Calculations on Al2Pd6B (Fm-3m, cubic) with r2SCAN meta-GGA yield an electric field gradient V_zz at Pd of -3.74 ×10²¹ V/m², a Pd quadrupolar asymmetry parameter η_Q of 0.00, a magnitude of C_Q(Pd) of 59.7 MHz, a Pd NQR frequency ν_NQR (highest line) of 17.9 MHz, an electric field gradient V_zz at Al of 0.00 ×10²¹ V/m² and an electric field gradient V_zz at B of 0.00 ×10²¹ V/m².
Calculations on Ni3Ta (Pmmn, orthorhombic) with r2SCAN meta-GGA yield an electric field gradient V_zz at Ta of 8.78 ×10²¹ V/m², a Ta quadrupolar asymmetry parameter η_Q of 0.12, a magnitude of C_Q(Ta) of 673 MHz and a Ta NQR frequency ν_NQR (highest line) of 144 MHz.
With r2SCAN meta-GGA, we obtain for CoFeSi2 (P2_1, monoclinic) an electric field gradient V_zz at Fe of 2.81 ×10²¹ V/m², a Fe quadrupolar asymmetry parameter η_Q of 0.15, an electric field gradient V_zz at Co of 4.05 ×10²¹ V/m², a Co quadrupolar asymmetry parameter η_Q of 0.15, a magnitude of C_Q(Co) of 41.1 MHz and a Co NQR frequency ν_NQR (highest line) of 8.80 MHz.
Calculations on Zn3CdSe4 (Amm2, orthorhombic) with r2SCAN+rVV10 yield an electric field gradient V_zz at Cd of -1.57 ×10²¹ V/m² and a Cd quadrupolar asymmetry parameter η_Q of 0.63.
With r2SCAN meta-GGA, we obtain for CrZnMg2N4 (I-42m, tetragonal) an electric field gradient V_zz at N of 1.88 ×10²¹ V/m², a N quadrupolar asymmetry parameter η_Q of 0.92, a magnitude of C_Q(N) of 0.930 MHz and a N NQR frequency ν_NQR (highest line) of 0.912 MHz.
With r2SCAN+rVV10, we obtain for C4H5LiO6 (P2_1, monoclinic) an electric field gradient V_zz at Li of -0.064 ×10²¹ V/m², a Li quadrupolar asymmetry parameter η_Q of 0.46, a magnitude of C_Q(Li) of 0.062 MHz and a Li NQR frequency ν_NQR (highest line) of 0.032 MHz.
Calculations on AlIr2B2 (I4/mmm, tetragonal) with r2SCAN meta-GGA yield an electric field gradient V_zz at Al of 0.70 ×10²¹ V/m², an Al quadrupolar asymmetry parameter η_Q of 0.00, a magnitude of C_Q(Al) of 2.49 MHz, an Al NQR frequency ν_NQR (highest line) of 0.747 MHz, an electric field gradient V_zz at B of -1.19 ×10²¹ V/m² and a B quadrupolar asymmetry parameter η_Q of 0.00.
With r2SCAN meta-GGA, we obtain for Sn5Ca (Cmmm, orthorhombic) an electric field gradient V_zz at Ca of 1.47 ×10²¹ V/m², a Ca quadrupolar asymmetry parameter η_Q of 0.78, a magnitude of C_Q(Ca) of 1.45 MHz and a Ca NQR frequency ν_NQR (highest line) of 0.291 MHz.
Calculations on AlMg14La (Amm2, orthorhombic) with r2SCAN meta-GGA yield an electric field gradient V_zz at La of -8.35 ×10²¹ V/m², a La quadrupolar asymmetry parameter η_Q of 0.98, a magnitude of C_Q(La) of 41.6 MHz, a La NQR frequency ν_NQR (highest line) of 7.98 MHz, an electric field gradient V_zz at Al of -2.79 ×10²¹ V/m² and an Al quadrupolar asymmetry parameter η_Q of 0.05.
Calculations on LaHfNi4Al2 (P-6m2) with r2SCAN meta-GGA yield an electric field gradient V_zz at La of -17.1 ×10²¹ V/m², a La quadrupolar asymmetry parameter η_Q of 0.00, a magnitude of C_Q(La) of 85.1 MHz, a La NQR frequency ν_NQR (highest line) of 18.2 MHz, an electric field gradient V_zz at Hf of -12.3 ×10²¹ V/m² and a Hf quadrupolar asymmetry parameter η_Q of 0.00.
Calculations on Rb3La3US8 (R-3m) with r2SCAN+rVV10 yield an electric field gradient V_zz at Rb of -4.80 ×10²¹ V/m², a Rb quadrupolar asymmetry parameter η_Q of 0.16, a magnitude of C_Q(Rb) of 15.5 MHz, a Rb NQR frequency ν_NQR (highest line) of 7.78 MHz, an electric field gradient V_zz at La of 8.39 ×10²¹ V/m² and a La quadrupolar asymmetry parameter η_Q of 0.24.
Calculations on RhFeSrO6 (P312, trigonal) with r2SCAN+U yield an electric field gradient V_zz at Rh of -15.3 ×10²¹ V/m², a Rh quadrupolar asymmetry parameter η_Q of 0.00, an electric field gradient V_zz at O of -7.42 ×10²¹ V/m², an O quadrupolar asymmetry parameter η_Q of 0.51, a magnitude of C_Q(O) of 4.59 MHz and an O NQR frequency ν_NQR (highest line) of 1.32 MHz.
With r2SCAN meta-GGA, we obtain for Cu2La3Si4 (C2/m, monoclinic) an electric field gradient V_zz at Cu of 5.78 ×10²¹ V/m², a Cu quadrupolar asymmetry parameter η_Q of 0.22, a magnitude of C_Q(Cu) of 30.8 MHz and a Cu NQR frequency ν_NQR (highest line) of 15.5 MHz.
With r2SCAN meta-GGA, we obtain for Zn2Au2Cu2Pd (C2/m, monoclinic) an electric field gradient V_zz at Pd of -5.62 ×10²¹ V/m², a Pd quadrupolar asymmetry parameter η_Q of 0.36, a magnitude of C_Q(Pd) of 89.6 MHz, a Pd NQR frequency ν_NQR (highest line) of 26.2 MHz, an electric field gradient V_zz at Cu of 2.15 ×10²¹ V/m² and a Cu quadrupolar asymmetry parameter η_Q of 0.19.
Calculations on Al2Ir2MnHf2Mg (P-4m2, tetragonal) with r2SCAN meta-GGA yield an electric field gradient V_zz at Al of 0.27 ×10²¹ V/m², an Al quadrupolar asymmetry parameter η_Q of 0.20, a magnitude of C_Q(Al) of 0.957 MHz and an Al NQR frequency ν_NQR (highest line) of 0.285 MHz.
Calculations on La2AgAu3Si4 (P-4m2) with r2SCAN meta-GGA yield an electric field gradient V_zz at La of 3.76 ×10²¹ V/m², a La quadrupolar asymmetry parameter η_Q of 0.00, a magnitude of C_Q(La) of 18.7 MHz, a La NQR frequency ν_NQR (highest line) of 4.01 MHz, an electric field gradient V_zz at Ag of -5.30 ×10²¹ V/m² and an Ag quadrupolar asymmetry parameter η_Q of 0.00.
Calculations on Sn3Nb2Hf3 (P6_3/mcm, hexagonal) with r2SCAN meta-GGA yield an electric field gradient V_zz at Hf of -8.49 ×10²¹ V/m², a Hf quadrupolar asymmetry parameter η_Q of 0.72, a magnitude of C_Q(Hf) of 692 MHz, a Hf NQR frequency ν_NQR (highest line) of 140 MHz, an electric field gradient V_zz at Nb of -6.87 ×10²¹ V/m² and a Nb quadrupolar asymmetry parameter η_Q of 0.00.
Calculations on C30H26F8N4O2 (P-1, triclinic) with r2SCAN+rVV10 yield an electric field gradient V_zz at O of -15.5 ×10²¹ V/m², an O quadrupolar asymmetry parameter η_Q of 1, a magnitude of C_Q(O) of 9.62 MHz and an O NQR frequency ν_NQR (highest line) of 2.55 MHz.
Calculations on CaZnP14 (Pnma) with r2SCAN meta-GGA yield an electric field gradient V_zz at Ca of 1.69 ×10²¹ V/m², a Ca quadrupolar asymmetry parameter η_Q of 0.41, a magnitude of C_Q(Ca) of 1.66 MHz, a Ca NQR frequency ν_NQR (highest line) of 0.350 MHz, an electric field gradient V_zz at Zn of -2.68 ×10²¹ V/m² and a Zn quadrupolar asymmetry parameter η_Q of 0.06.
Calculations on Ga2AlSb3 (I-4m2) with r2SCAN+rVV10 yield an electric field gradient V_zz at Ga of -0.27 ×10²¹ V/m², a Ga quadrupolar asymmetry parameter η_Q of 0.98, a magnitude of C_Q(Ga) of 1.10 MHz, a Ga NQR frequency ν_NQR (highest line) of 0.632 MHz, an electric field gradient V_zz at Al of -0.018 ×10²¹ V/m² and an Al quadrupolar asymmetry parameter η_Q of 0.00.
Calculations on RbGaH2AsO4F3 (C2/c) with r2SCAN meta-GGA yield an electric field gradient V_zz at As of -4.33 ×10²¹ V/m², an As quadrupolar asymmetry parameter η_Q of 0.84, a magnitude of C_Q(As) of 32.6 MHz and an As NQR frequency ν_NQR (highest line) of 18.1 MHz.
With r2SCAN meta-GGA, we obtain for Ga2FeSeS3 (P1, triclinic) an electric field gradient V_zz at Fe of 13.0 ×10²¹ V/m², a Fe quadrupolar asymmetry parameter η_Q of 0.94, an electric field gradient V_zz at Se of -20.6 ×10²¹ V/m² and a Se quadrupolar asymmetry parameter η_Q of 0.61.
Calculations on Sn3AsSe6 (P2_1/m, monoclinic) with r2SCAN+rVV10 yield an electric field gradient V_zz at As of -1.91 ×10²¹ V/m², an As quadrupolar asymmetry parameter η_Q of 0.38, a magnitude of C_Q(As) of 14.4 MHz and an As NQR frequency ν_NQR (highest line) of 7.35 MHz.
With r2SCAN meta-GGA, we obtain for AuKO2 (Cmcm, orthorhombic) an electric field gradient V_zz at K of 0.55 ×10²¹ V/m², a K quadrupolar asymmetry parameter η_Q of 0.57, a magnitude of C_Q(K) of 0.809 MHz, a K NQR frequency ν_NQR (highest line) of 0.425 MHz, an electric field gradient V_zz at O of -14.4 ×10²¹ V/m² and an O quadrupolar asymmetry parameter η_Q of 0.34.
With r2SCAN meta-GGA, we obtain for Zr4YN4 (I4/m, tetragonal) an electric field gradient V_zz at Y of 7.78 ×10²¹ V/m², an Y quadrupolar asymmetry parameter η_Q of 0.00, an electric field gradient V_zz at Zr of 2.61 ×10²¹ V/m², a Zr quadrupolar asymmetry parameter η_Q of 0.71, a magnitude of C_Q(Zr) of 11.1 MHz and a Zr NQR frequency ν_NQR (highest line) of 3.08 MHz.
With r2SCAN meta-GGA, we obtain for Np3LiNa4N8 (R-3m, rhombohedral) an electric field gradient V_zz at Li of 0.142 ×10²¹ V/m², a Li quadrupolar asymmetry parameter η_Q of 0.58, a magnitude of C_Q(Li) of 0.137 MHz and a Li NQR frequency ν_NQR (highest line) of 0.072 MHz.
Calculations on NbON (P2_1/m, monoclinic) with r2SCAN meta-GGA yield an electric field gradient V_zz at Nb of 4.05 ×10²¹ V/m², a Nb quadrupolar asymmetry parameter η_Q of 0.42, a magnitude of C_Q(Nb) of 31.4 MHz, a Nb NQR frequency ν_NQR (highest line) of 5.15 MHz, an electric field gradient V_zz at O of -1.81 ×10²¹ V/m² and an O quadrupolar asymmetry parameter η_Q of 0.24.
Calculations on Ir3SrBa4O12 (C2/m, monoclinic) with r2SCAN meta-GGA yield an electric field gradient V_zz at Sr of -4.01 ×10²¹ V/m², a Sr quadrupolar asymmetry parameter η_Q of 0.54, a magnitude of C_Q(Sr) of 29.6 MHz and a Sr NQR frequency ν_NQR (highest line) of 4.81 MHz.
With r2SCAN+U, we obtain for CeSrNaF6 (P3, trigonal) an electric field gradient V_zz at Na of 1.24 ×10²¹ V/m², a Na quadrupolar asymmetry parameter η_Q of 0.00, a magnitude of C_Q(Na) of 3.13 MHz, a Na NQR frequency ν_NQR (highest line) of 1.57 MHz, an electric field gradient V_zz at Sr of -0.94 ×10²¹ V/m² and a Sr quadrupolar asymmetry parameter η_Q of 0.00.
With r2SCAN+rVV10, we obtain for NbTl2LiS4 (Fddd, orthorhombic) an electric field gradient V_zz at Li of 0.039 ×10²¹ V/m², a Li quadrupolar asymmetry parameter η_Q of 0.95, a magnitude of C_Q(Li) of 0.038 MHz, a Li NQR frequency ν_NQR (highest line) of 0.022 MHz, an electric field gradient V_zz at Tl of -5.84 ×10²¹ V/m² and a Tl quadrupolar asymmetry parameter η_Q of 0.38.
Calculations on Sr2Mg4Au3Zn (P-4m2) with r2SCAN meta-GGA yield an electric field gradient V_zz at Sr of 1.30 ×10²¹ V/m², a Sr quadrupolar asymmetry parameter η_Q of 0.10, a magnitude of C_Q(Sr) of 9.59 MHz and a Sr NQR frequency ν_NQR (highest line) of 1.60 MHz.
Calculations on Pt7TiGe2 (I4/mmm, tetragonal) with r2SCAN meta-GGA yield an electric field gradient V_zz at Ti of -0.94 ×10²¹ V/m², a Ti quadrupolar asymmetry parameter η_Q of 0.00, a magnitude of C_Q(Ti) of 5.59 MHz, a Ti NQR frequency ν_NQR (highest line) of 1.20 MHz and a Ge quadrupolar asymmetry parameter η_Q of 0.00.